Cs2CuVS4 (Fddd)
functional: r2SCAN+rVV10
Pugh ratio (K/G): 2.96
longitudinal elastic wave velocity (v_l): 3.03 km/s
speed of sound (transverse waves): 1.46 km/s
Debye sound velocity v_D: 1.64 km/s
Debye characteristic temperature: 160 K
minimum lattice thermal conductivity κ_min: 0.35 W/mK

HfCoB4 (Pbam)
functional: r2SCAN
remark: metallic, and in good metals electrons carry most of the heat
Pugh ratio (K/G): 1.46
longitudinal elastic wave velocity (v_l): 7.55 km/s
speed of sound (transverse waves): 4.52 km/s
Debye sound velocity v_D: 5.00 km/s
Debye characteristic temperature: 728 K
minimum lattice thermal conductivity κ_min: 2.2 W/mK

K2MnV2O7 (P-42_1m)
functional: r2SCAN+U
Pugh ratio (K/G): 2.35
longitudinal elastic wave velocity (v_l): 4.67 km/s
speed of sound (transverse waves): 2.43 km/s
Debye sound velocity v_D: 2.72 km/s
Debye characteristic temperature: 315 K
minimum lattice thermal conductivity κ_min: 0.80 W/mK

Sc4MgCu5 (P4/mmm)
functional: r2SCAN
remark: metallic, and in good metals electrons carry most of the heat
Pugh ratio (K/G): 2.07
longitudinal elastic wave velocity (v_l): 5.31 km/s
speed of sound (transverse waves): 2.88 km/s
Debye sound velocity v_D: 3.21 km/s
Debye characteristic temperature: 374 K
minimum lattice thermal conductivity κ_min: 0.94 W/mK

CaBi2S4 (Cmcm)
functional: r2SCAN+rVV10
Pugh ratio (K/G): 2.41
longitudinal elastic wave velocity (v_l): 4.25 km/s
speed of sound (transverse waves): 2.20 km/s
Debye sound velocity v_D: 2.46 km/s
Debye characteristic temperature: 251 K
minimum lattice thermal conductivity κ_min: 0.56 W/mK

Pt2NiIn (I4/mmm)
functional: r2SCAN
remark: metallic, and in good metals electrons carry most of the heat
Pugh ratio (K/G): 3.05
longitudinal elastic wave velocity (v_l): 4.27 km/s
speed of sound (transverse waves): 2.04 km/s
Debye sound velocity v_D: 2.29 km/s
Debye characteristic temperature: 275 K
minimum lattice thermal conductivity κ_min: 0.76 W/mK

MgSc3Zr2N6 (C2/m)
functional: r2SCAN
remark: metallic, and in good metals electrons carry most of the heat
Pugh ratio (K/G): 1.33
longitudinal elastic wave velocity (v_l): 9.25 km/s
speed of sound (transverse waves): 5.68 km/s
Debye sound velocity v_D: 6.26 km/s
Debye characteristic temperature: 827 K
minimum lattice thermal conductivity κ_min: 2.3 W/mK

CuAg2Al6 (Immm)
functional: r2SCAN
remark: metallic, and in good metals electrons carry most of the heat
Pugh ratio (K/G): 2.33
longitudinal elastic wave velocity (v_l): 5.73 km/s
speed of sound (transverse waves): 2.99 km/s
Debye sound velocity v_D: 3.35 km/s
Debye characteristic temperature: 384 K
minimum lattice thermal conductivity κ_min: 0.97 W/mK

Y2FeIr4B4 (Fmmm)
functional: r2SCAN
remark: metallic, and in good metals electrons carry most of the heat
Pugh ratio (K/G): 1.72
longitudinal elastic wave velocity (v_l): 5.68 km/s
speed of sound (transverse waves): 3.25 km/s
Debye sound velocity v_D: 3.61 km/s
Debye characteristic temperature: 456 K
minimum lattice thermal conductivity κ_min: 1.2 W/mK

Au3GaAl2 (P21/m)
functional: r2SCAN
remark: metallic, and in good metals electrons carry most of the heat
Pugh ratio (K/G): 2.72
longitudinal elastic wave velocity (v_l): 3.82 km/s
speed of sound (transverse waves): 1.90 km/s
Debye sound velocity v_D: 2.13 km/s
Debye characteristic temperature: 245 K
minimum lattice thermal conductivity κ_min: 0.63 W/mK

C5H7AgO2 (P2_1/c)
functional: r2SCAN+rVV10
Pugh ratio (K/G): 2.62
longitudinal elastic wave velocity (v_l): 3.38 km/s
speed of sound (transverse waves): 1.70 km/s
Debye sound velocity v_D: 1.91 km/s
Debye characteristic temperature: 276 K
minimum lattice thermal conductivity κ_min: 0.89 W/mK

Ti5PdZn4 (Pmmm)
functional: r2SCAN
remark: metallic, and in good metals electrons carry most of the heat
Pugh ratio (K/G): 2.04
longitudinal elastic wave velocity (v_l): 5.57 km/s
speed of sound (transverse waves): 3.03 km/s
Debye sound velocity v_D: 3.38 km/s
Debye characteristic temperature: 405 K
minimum lattice thermal conductivity κ_min: 1.0 W/mK

Cu3ZnFe4O12 (Im-3)
functional: r2SCAN+U
remark: metallic, and in good metals electrons carry most of the heat
Pugh ratio (K/G): 2.72
longitudinal elastic wave velocity (v_l): 7.28 km/s
speed of sound (transverse waves): 3.62 km/s
Debye sound velocity v_D: 4.06 km/s
Debye characteristic temperature: 566 K
minimum lattice thermal conductivity κ_min: 1.8 W/mK

ZrTi3Co2 (Cmcm)
functional: r2SCAN
remark: metallic, and in good metals electrons carry most of the heat
Pugh ratio (K/G): 4.09
longitudinal elastic wave velocity (v_l): 5.47 km/s
speed of sound (transverse waves): 2.35 km/s
Debye sound velocity v_D: 2.66 km/s
Debye characteristic temperature: 316 K
minimum lattice thermal conductivity κ_min: 0.91 W/mK

Sc2WRu3 (P-3m1)
functional: r2SCAN
remark: metallic, and in good metals electrons carry most of the heat
Pugh ratio (K/G): 2.03
longitudinal elastic wave velocity (v_l): 5.82 km/s
speed of sound (transverse waves): 3.18 km/s
Debye sound velocity v_D: 3.54 km/s
Debye characteristic temperature: 422 K
minimum lattice thermal conductivity κ_min: 1.1 W/mK

octalithium stannate (R-3)
functional: r2SCAN
Pugh ratio (K/G): 1.50
longitudinal elastic wave velocity (v_l): 7.52 km/s
speed of sound (transverse waves): 4.47 km/s
Debye sound velocity v_D: 4.94 km/s
Debye characteristic temperature: 716 K
minimum lattice thermal conductivity κ_min: 2.2 W/mK

TbAsS (Pnma)
functional: r2SCAN
remark: metallic, and in good metals electrons carry most of the heat
Pugh ratio (K/G): 1.47
longitudinal elastic wave velocity (v_l): 4.94 km/s
speed of sound (transverse waves): 2.95 km/s
Debye sound velocity v_D: 3.26 km/s
Debye characteristic temperature: 352 K
minimum lattice thermal conductivity κ_min: 0.79 W/mK

YCoNiGa2 (I-4m2)
functional: r2SCAN
remark: metallic, and in good metals electrons carry most of the heat
Pugh ratio (K/G): 2.48
longitudinal elastic wave velocity (v_l): 4.88 km/s
speed of sound (transverse waves): 2.50 km/s
Debye sound velocity v_D: 2.80 km/s
Debye characteristic temperature: 329 K
minimum lattice thermal conductivity κ_min: 0.86 W/mK

La4Si3 (I-43d)
functional: r2SCAN
remark: metallic, and in good metals electrons carry most of the heat
Pugh ratio (K/G): 1.67
longitudinal elastic wave velocity (v_l): 4.23 km/s
speed of sound (transverse waves): 2.44 km/s
Debye sound velocity v_D: 2.71 km/s
Debye characteristic temperature: 262 K
minimum lattice thermal conductivity κ_min: 0.53 W/mK

SrZn2MnF8 (I-4)
functional: r2SCAN+U
Pugh ratio (K/G): 5.41
longitudinal elastic wave velocity (v_l): 4.65 km/s
speed of sound (transverse waves): 1.79 km/s
Debye sound velocity v_D: 2.03 km/s
Debye characteristic temperature: 258 K
minimum lattice thermal conductivity κ_min: 0.83 W/mK

InSb2S4F (C2/m)
functional: r2SCAN+rVV10
Pugh ratio (K/G): 1.63
longitudinal elastic wave velocity (v_l): 3.48 km/s
speed of sound (transverse waves): 2.02 km/s
Debye sound velocity v_D: 2.24 km/s
Debye characteristic temperature: 235 K
minimum lattice thermal conductivity κ_min: 0.52 W/mK

AgIn(SO4)2 (R-3)
functional: r2SCAN
Pugh ratio (K/G): 1.84
longitudinal elastic wave velocity (v_l): 4.07 km/s
speed of sound (transverse waves): 2.29 km/s
Debye sound velocity v_D: 2.54 km/s
Debye characteristic temperature: 328 K
minimum lattice thermal conductivity κ_min: 0.90 W/mK

ZnNi2F6 (P4_2/mnm)
functional: r2SCAN+U
Pugh ratio (K/G): 2.94
longitudinal elastic wave velocity (v_l): 6.05 km/s
speed of sound (transverse waves): 2.92 km/s
Debye sound velocity v_D: 3.29 km/s
Debye characteristic temperature: 436 K
minimum lattice thermal conductivity κ_min: 1.3 W/mK

Y5GeAs4 (I4/m)
functional: r2SCAN
remark: metallic, and in good metals electrons carry most of the heat
Pugh ratio (K/G): 1.76
longitudinal elastic wave velocity (v_l): 5.04 km/s
speed of sound (transverse waves): 2.87 km/s
Debye sound velocity v_D: 3.19 km/s
Debye characteristic temperature: 325 K
minimum lattice thermal conductivity κ_min: 0.70 W/mK

Ta2NbTe6 (C2/m)
functional: r2SCAN+rVV10
remark: metallic, and in good metals electrons carry most of the heat
Pugh ratio (K/G): 1.53
longitudinal elastic wave velocity (v_l): 3.00 km/s
speed of sound (transverse waves): 1.77 km/s
Debye sound velocity v_D: 1.96 km/s
Debye characteristic temperature: 195 K
minimum lattice thermal conductivity κ_min: 0.41 W/mK

Ca2AgZn16 (R3m)
functional: r2SCAN
remark: metallic, and in good metals electrons carry most of the heat
Pugh ratio (K/G): 1.91
longitudinal elastic wave velocity (v_l): 4.50 km/s
speed of sound (transverse waves): 2.50 km/s
Debye sound velocity v_D: 2.79 km/s
Debye characteristic temperature: 329 K
minimum lattice thermal conductivity κ_min: 0.83 W/mK

TiV3N4 (Pm-3m)
functional: r2SCAN
remark: metallic, and in good metals electrons carry most of the heat
Pugh ratio (K/G): 1.76
longitudinal elastic wave velocity (v_l): 9.20 km/s
speed of sound (transverse waves): 5.23 km/s
Debye sound velocity v_D: 5.82 km/s
Debye characteristic temperature: 829 K
minimum lattice thermal conductivity κ_min: 2.5 W/mK

La2ScIr4Ge3 (P-4m2)
functional: r2SCAN
remark: metallic, and in good metals electrons carry most of the heat
Pugh ratio (K/G): 2.83
longitudinal elastic wave velocity (v_l): 4.40 km/s
speed of sound (transverse waves): 2.16 km/s
Debye sound velocity v_D: 2.42 km/s
Debye characteristic temperature: 269 K
minimum lattice thermal conductivity κ_min: 0.68 W/mK

SrMnAl11 (C2/m)
functional: r2SCAN
remark: metallic, and in good metals electrons carry most of the heat
Pugh ratio (K/G): 1.67
longitudinal elastic wave velocity (v_l): 6.34 km/s
speed of sound (transverse waves): 3.66 km/s
Debye sound velocity v_D: 4.06 km/s
Debye characteristic temperature: 466 K
minimum lattice thermal conductivity κ_min: 1.1 W/mK

BiIn3Te4 (I4/mmm)
functional: r2SCAN+rVV10
remark: metallic, and in good metals electrons carry most of the heat
Pugh ratio (K/G): 3.27
longitudinal elastic wave velocity (v_l): 3.04 km/s
speed of sound (transverse waves): 1.42 km/s
Debye sound velocity v_D: 1.60 km/s
Debye characteristic temperature: 151 K
minimum lattice thermal conductivity κ_min: 0.33 W/mK

Sc2IrGa3 (P6_3/mmc)
functional: r2SCAN
remark: metallic, and in good metals electrons carry most of the heat
Pugh ratio (K/G): 1.47
longitudinal elastic wave velocity (v_l): 5.57 km/s
speed of sound (transverse waves): 3.33 km/s
Debye sound velocity v_D: 3.68 km/s
Debye characteristic temperature: 430 K
minimum lattice thermal conductivity κ_min: 1.0 W/mK

Sc2Pt2Ga3Si (Cm)
functional: r2SCAN
remark: metallic, and in good metals electrons carry most of the heat
Pugh ratio (K/G): 1.98
longitudinal elastic wave velocity (v_l): 5.06 km/s
speed of sound (transverse waves): 2.78 km/s
Debye sound velocity v_D: 3.09 km/s
Debye characteristic temperature: 362 K
minimum lattice thermal conductivity κ_min: 0.91 W/mK